Task: estimate the r²SCAN result for Hf$_{4}$RhCu (space group P4/mmm, No. 123).
Answer: number of electrons per f.u. not assigned to any atom 0.31

Task: estimate the r2SCAN+rVV10 result for CdSbP (space group C2, No. 5).
Answer: single-crystal elastic constant C11 78.4 GPa, single-crystal elastic constant C12 33.3 GPa, single-crystal elastic constant C13 27.3 GPa, single-crystal elastic constant C22 78.8 GPa, single-crystal elastic constant C23 9.1 GPa and single-crystal elastic constant C33 85.0 GPa

Task: estimate the r²SCAN result for Ba$_{9}$In$_{3}$N$_{2}$ (space group P6$_{3}$/mmc, No. 194).
Answer: net magnetization 0.16 Bohr magnetons per atom

Task: estimate the r²SCAN result for CaAu$_{8}$Sn$_{2}$ (space group Immm, No. 71).
Answer: interband contribution to ε$_{2}$ at 0.5 eV 83, interband contribution to ε$_{2}$ at 0.75 eV 74, interband contribution to ε$_{2}$ at 1 eV 52, interband contribution to ε$_{2}$ at 1.25 eV 41, interband contribution to ε$_{2}$ at 1.5 eV 29 and interband contribution to ε$_{2}$ at 2 eV 18